First-principles data

HSE06 predicts that NaSbO<sub>2</sub> (C2/c) has a calculated band gap of 2.19 eV. TPSS predicts that TiSi<sub>2</sub>C<sub>3</sub> (P6<sub>3</sub>mc) has a calculated band gap of 1.08 eV. DD-r2SCANH predicts that SiN (Pbca) has a calculated band gap of 3.99 eV. LDA gives TiSeTe (P3m1) a calculated band gap of 0.00 eV. evGW0 gives orthorhombic BeSiN2 (Pna21) a calculated band gap of 7.29 eV. PBE+D3(BJ) gives ordered GaSe<sub>0.875</sub>S<sub>0.125</sub> (P3m1) ((0001) in-plane biaxial strain of -3.6%, no out-of-plane cell relaxation) a calculated band gap of 1.21 eV. HSE06 gives TlGaO2 (P212121) a calculated band gap of 3.71 eV. PBE0@PBE predicts that rock-salt LiI has a calculated band gap of 5.97 eV. In the lab, it shows a band gap of 6.0 eV. HSE06 predicts that Sc2HgLi2Te5 (#160) has a calculated band gap of 0.83 eV. revPBE predicts that K<sub>2</sub>AgTaS<sub>4</sub> (Fddd) has a calculated band gap of 2.58 eV. HSE06+D3 gives CuHf<sub>2</sub>Se<sub>4</sub>Br (P-3m1) a calculated band gap of 1.09 eV. MS2 predicts that Si<sub>5</sub>C<sub>3</sub> (Cm) ((001)-plane biaxial strain: -2.4%) has a calculated band gap of 0.00 eV. r2SCAN predicts that LiAlCl<sub>4</sub> (I-4) has a calculated band gap of 6.41 eV. HSE06 gives A-type Y<sub>2</sub>O<sub>3</sub> (P-3m1) a calculated band gap of 5.77 eV. As measured, Y2O3 (Ia-3) has a band gap of 5.6 eV (approximate). r2SCAN+U predicts that K<sub>2</sub>CrO<sub>4</sub> (Fd-3m) has a calculated band gap of 3.26 eV. PBE0@PBE predicts that rock-salt LiBr (Fm-3m) has a calculated band gap of 7.06 eV. In experiments on it, the band gap is 7.95 eV (NaCl structure). HSE06+D3 predicts that ordered Hg<sub>0.8</sub>Cd<sub>0.2</sub>O (C2) has a calculated band gap of 1.59 eV. LAK gives AlWCN (P3m1) a calculated band gap of 0.00 eV. HSE06 gives Ba2VN3 (Cmce) a calculated band gap of 2.44 eV. HSE06 predicts that Hf<sub>3</sub>Se<sub>2</sub>S<sub>4</sub> (P3m1) has a calculated band gap of 1.38 eV. HSE06 gives Mg<sub>2</sub>SeI<sub>2</sub> (Ibam) a calculated band gap of 3.07 eV. r2SCAN gives antifluorite Rb<sub>2</sub>Se (Fm-3m) (at 1 gigapascals) a calculated band gap of 2.31 eV. HSE06 predicts that Cs<sub>2</sub>SnSbAs (C2/m) has a calculated band gap of 1.40 eV. r2SCAN predicts that SmGa (Cmcm) (remark: 4f levels left out) has a calculated band gap of 0.00 eV.